Q: What does r²SCAN+rVV10 give for RhAuBi4 in C2/c?
A: The energy above hull is 79 meV/atom, the cohesive energy is 3.34 eV/atom, the states at Fermi level is 0.40 per eV per atom, the unenhanced Sommerfeld coefficient is 5.58 mJ/(mol K²), the density is 11.98 g/cm³ and the formation energy with spin-orbit coupling is 0.005 eV/atom.

Task: estimate the DFT (r2SCAN) result for Ca2Ga4La in Immm.
Answer: energy above hull 0.0 meV/atom, cohesive energy 3.44 eV/atom, states at Fermi level 0.50 per eV per atom, unenhanced Sommerfeld coefficient 8.26 mJ/(mol K²) and density 4.66 g/cm³

Task: estimate the DFT (r2SCAN) result for AgP2PdSr2 in P-6m2.
Answer: energy above hull 8 meV/atom, cohesive energy 3.88 eV/atom, states at Fermi level 0.20 per eV per atom, unenhanced Sommerfeld coefficient 2.82 mJ/(mol K²) and density 5.51 g/cm³

Q: What does DFT (r2SCAN) give for Co3Cu3Se8 in R-3m?
A: The energy above hull is 23 meV/atom, the cohesive energy is 3.58 eV/atom, the states at Fermi level is 0.48 per eV per atom, the unenhanced Sommerfeld coefficient is 16.0 mJ/(mol K²) and the density is 6.57 g/cm³.

Task: estimate the DFT (r2SCAN) result for Hf2Rh5Sc in Pbam.
Answer: energy above hull 18 meV/atom, cohesive energy 6.41 eV/atom, states at Fermi level 0.63 per eV per atom, unenhanced Sommerfeld coefficient 11.92 mJ/(mol K²), density 11.97 g/cm³ and formation energy with spin-orbit coupling -0.919 eV/atom

Task: estimate the DFT (r2SCAN) result for AgAu2Pd in P4/mmm.
Answer: energy above hull 15 meV/atom, cohesive energy 3.56 eV/atom, states at Fermi level 0.36 per eV per atom, unenhanced Sommerfeld coefficient 3.40 mJ/(mol K²), density 15.09 g/cm³ and formation energy with spin-orbit coupling -0.110 eV/atom

Task: estimate the DFT (r2SCAN) result for CuFe2Ni8 in C2/m.
Answer: energy above hull 55 meV/atom, cohesive energy 4.63 eV/atom, states at Fermi level 0.85 per eV per atom, unenhanced Sommerfeld coefficient 22.0 mJ/(mol K²) and density 8.99 g/cm³

Q: What does DFT (r2SCAN) give for CuPZr in P-6m2?
A: The energy above hull is 85 meV/atom, the cohesive energy is 5.28 eV/atom, the states at Fermi level is 0.11 per eV per atom, the unenhanced Sommerfeld coefficient is 0.81 mJ/(mol K²) and the density is 6.78 g/cm³.

Q: What does DFT (r2SCAN) give for Al7Mg3Pd4 in C2/m?
A: The energy above hull is 91 meV/atom, the cohesive energy is 3.85 eV/atom, the states at Fermi level is 0.31 per eV per atom, the unenhanced Sommerfeld coefficient is 10.4 mJ/(mol K²) and the density is 4.81 g/cm³.

Q: What does DFT (r2SCAN) give for Sc4SeSiTe2 in P2/m?
A: The energy above hull is 5 meV/atom, the cohesive energy is 4.85 eV/atom, the states at Fermi level is 0.47 per eV per atom, the unenhanced Sommerfeld coefficient is 8.80 mJ/(mol K²), the density is 4.90 g/cm³ and the formation energy with spin-orbit coupling is -1.361 eV/atom.

Q: What does DFT (r2SCAN) give for B1 InP?
A: The energy above hull is 277 meV/atom, the cohesive energy is 2.99 eV/atom, the states at Fermi level is 0.56 per eV per atom, the unenhanced Sommerfeld coefficient is 2.66 mJ/(mol K²) and the density is 5.84 g/cm³.
Measurements on InP (F-43m) find a cohesive energy of 3.48 eV per atom. Measurements on InP (cubic, F-43m) find a density of 4.79 g/cm³.

Q: What does DFT (r2SCAN) give for CeCu2Al3 in P6/mmm?
A: The energy above hull is 0.0 meV/atom, the cohesive energy is 4.22 eV/atom, the states at Fermi level is 0.40 per eV per atom, the unenhanced Sommerfeld coefficient is 5.70 mJ/(mol K²) and the density is 5.61 g/cm³.

Task: estimate the DFT (r2SCAN) result for Al20LuV2 in Fd-3m.
Answer: energy above hull 0.0 meV/atom, cohesive energy 3.91 eV/atom, states at Fermi level 0.34 per eV per atom, unenhanced Sommerfeld coefficient 18.4 mJ/(mol K²) and density 3.66 g/cm³

Task: estimate the DFT (r2SCAN) result for Cu4La3O2Sb4 in I4/mmm.
Answer: energy above hull 36 meV/atom, cohesive energy 4.69 eV/atom, states at Fermi level 0.24 per eV per atom, unenhanced Sommerfeld coefficient 7.3 mJ/(mol K²), density 7.27 g/cm³ and formation energy with spin-orbit coupling -1.364 eV/atom

Q: What does DFT (r2SCAN) give for Eu2NiPdGa4 in Amm2?
A: The energy above hull is 34 meV/atom, the cohesive energy is 3.68 eV/atom, the states at Fermi level is 0.68 per eV per atom, the unenhanced Sommerfeld coefficient is 12.80 mJ/(mol K²) and the density is 7.87 g/cm³.

Q: What does DFT (r2SCAN) give for Ag3Ni2O4 in P63/mmc?
A: The energy above hull is 24 meV/atom, the cohesive energy is 3.95 eV/atom, the states at Fermi level is 0.43 per eV per atom, the unenhanced Sommerfeld coefficient is 9.00 mJ/(mol K²) and the density is 8.03 g/cm³.

Q: What does DFT (r2SCAN) give for B2Co2Ta in I4/mmm?
A: The energy above hull is 4 meV/atom, the cohesive energy is 6.46 eV/atom, the states at Fermi level is 0.49 per eV per atom, the unenhanced Sommerfeld coefficient is 5.75 mJ/(mol K²), the density is 11.23 g/cm³ and the formation energy with spin-orbit coupling is -0.499 eV/atom.

Q: What does DFT (r2SCAN) give for B2FeIr5Mg2 in P4/mbm?
A: The energy above hull is 0.0 meV/atom, the cohesive energy is 6.10 eV/atom, the states at Fermi level is 0.27 per eV per atom, the unenhanced Sommerfeld coefficient is 6.5 mJ/(mol K²), the density is 14.07 g/cm³ and the formation energy with spin-orbit coupling is -0.475 eV/atom.

Task: estimate the DFT (r2SCAN) result for Ca2LiRh3 in R-3m.
Answer: energy above hull 0.0 meV/atom, cohesive energy 4.05 eV/atom, states at Fermi level 0.61 per eV per atom, unenhanced Sommerfeld coefficient 8.58 mJ/(mol K²) and density 6.13 g/cm³

Q: What does DFT (r2SCAN) give for AuPtRhSc in Pmmm?
A: The energy above hull is 12 meV/atom, the cohesive energy is 5.48 eV/atom, the states at Fermi level is 0.75 per eV per atom, the unenhanced Sommerfeld coefficient is 7.12 mJ/(mol K²), the density is 14.04 g/cm³ and the formation energy with spin-orbit coupling is -0.845 eV/atom.

Task: estimate the r²SCAN+rVV10 result for PtPSe4 in C2/m.
Answer: energy above hull 93 meV/atom, cohesive energy 3.63 eV/atom, states at Fermi level 0.43 per eV per atom, unenhanced Sommerfeld coefficient 6.12 mJ/(mol K²), density 7.00 g/cm³ and formation energy with spin-orbit coupling -0.213 eV/atom

Task: estimate the DFT (r2SCAN) result for InLa12Y3 in P4/mmm.
Answer: energy above hull 5 meV/atom, cohesive energy 3.96 eV/atom, states at Fermi level 0.83 per eV per atom, unenhanced Sommerfeld coefficient 31.2 mJ/(mol K²) and density 5.82 g/cm³

Task: estimate the DFT (r2SCAN) result for LaPt4Zn in F-43m.
Answer: energy above hull 81 meV/atom, cohesive energy 5.52 eV/atom, states at Fermi level 0.35 per eV per atom, unenhanced Sommerfeld coefficient 4.86 mJ/(mol K²), density 14.82 g/cm³ and formation energy with spin-orbit coupling -0.799 eV/atom

Q: What does DFT (r2SCAN) give for La2Pt3Sb in Fmmm?
A: The energy above hull is 83 meV/atom, the cohesive energy is 5.74 eV/atom, the states at Fermi level is 0.22 per eV per atom, the unenhanced Sommerfeld coefficient is 3.12 mJ/(mol K²), the density is 11.2 g/cm³ and the formation energy with spin-orbit coupling is -1.139 eV/atom.

Q: What does DFT (r2SCAN) give for Er2Rh3Ge5 in C2/c?
A: The energy above hull is 9 meV/atom, the states at Fermi level is 0.44 per eV per atom, the unenhanced Sommerfeld coefficient is 10.3 mJ/(mol K²) and the density is 9.58 g/cm³.

Q: What does DFT (r2SCAN) give for HfSe in P63/mmc?
A: The energy above hull is 135 meV/atom, the cohesive energy is 5.64 eV/atom, the states at Fermi level is 0.28 per eV per atom, the unenhanced Sommerfeld coefficient is 1.30 mJ/(mol K²), the density is 11.14 g/cm³ and the formation energy with spin-orbit coupling is -1.193 eV/atom.

Q: What does DFT (r2SCAN) give for Ga12Al6Ge in R-3?
A: The energy above hull is 122 meV/atom, the cohesive energy is 3.01 eV/atom, the states at Fermi level is 0.36 per eV per atom, the unenhanced Sommerfeld coefficient is 16.1 mJ/(mol K²) and the density is 4.98 g/cm³.

Task: estimate the DFT (r2SCAN) result for O8Pa3Pu in Pm-3m.
Answer: energy above hull 0.0 meV/atom, cohesive energy 7.63 eV/atom, states at Fermi level 0.48 per eV per atom, unenhanced Sommerfeld coefficient 13.7 mJ/(mol K²), density 10.93 g/cm³ and formation energy with spin-orbit coupling -3.884 eV/atom

Task: estimate the DFT (r2SCAN) result for InLu13Ni6 in R-3m.
Answer: energy above hull 9 meV/atom, cohesive energy 4.69 eV/atom, states at Fermi level 0.93 per eV per atom, unenhanced Sommerfeld coefficient 44.0 mJ/(mol K²) and density 10.35 g/cm³

Q: What does DFT (r2SCAN) give for Ge2La3Pt4Si2 in Immm?
A: The energy above hull is 9 meV/atom, the cohesive energy is 5.88 eV/atom, the states at Fermi level is 0.57 per eV per atom, the unenhanced Sommerfeld coefficient is 14.9 mJ/(mol K²), the density is 10.13 g/cm³ and the formation energy with spin-orbit coupling is -1.177 eV/atom.

Q: What does DFT (r2SCAN) give for Au4Ca2Pt3 in Fmmm?
A: The energy above hull is 2 meV/atom, the cohesive energy is 4.54 eV/atom, the states at Fermi level is 0.28 per eV per atom, the unenhanced Sommerfeld coefficient is 5.94 mJ/(mol K²), the density is 14.15 g/cm³ and the formation energy with spin-orbit coupling is -0.650 eV/atom.

Q: What does DFT (r2SCAN) give for CuSnY in P63/mmc?
A: The energy above hull is 50 meV/atom, the cohesive energy is 4.39 eV/atom, the states at Fermi level is 0.28 per eV per atom, the unenhanced Sommerfeld coefficient is 1.98 mJ/(mol K²), the density is 6.86 g/cm³ and the formation energy with spin-orbit coupling is -0.633 eV/atom.